Calculated properties

Crystal; Symmetry; Method; Result
TiPtAu₂; P4/mmm; PET-OMat-S (machine-learned potential); "cell volume V (Z = 1) 66.70 Å³; volume per atom 16.67 Å³"
2H-copper(I) aluminate; P6₃/mmc; PET-OMat-S (machine-learned potential); cell volume V (8 atoms) 81.60 Å³
KNa₃O₂; Pn-3m; r2SCAN; "cell volume V 193.8 Å³; number of formula units Z 2"
Mg₃ScN₃; R-3m; r2SCAN; "cell volume V (hexagonal axes, Z = 24) 2031 Å³; volume per atom 12.09 Å³"
Pt₃Au; P-6m2; PET-OMat-S (machine-learned potential); cell volume V (4 atoms) 64.61 Å³
Al₄NSb₃; P-4m2; LDA; "cell volume V (8 atoms) 178.6 Å³; volume per atom 22.32 Å³"
BeZnTeS; Cm; PBEsol; "cell volume V (Z = 4) 324.8 Å³; volume per atom 20.30 Å³"
Mg₂TeO₅; C2/c; r2SCAN; cell volume V (32 atoms) 354.6 Å³
Fe₄AsP; P4mm; SevenNet-0 (machine-learned potential); "cell volume V 72.16 Å³; number of formula units Z 1"
Ca6Ni2Sn; Immm; r2SCAN; "cell volume V (Z = 4) 1009 Å³; volume per atom 28.04 Å³"
Pd₃AgCu₂; P-3m1; r2SCAN+D3(BJ); "cell volume V 83.82 Å³; number of atoms in the cell 6"
Bi₂IrSe₅; P2₁/m; r2SCAN+rVV10; cell volume V (32 atoms) 817.6 Å³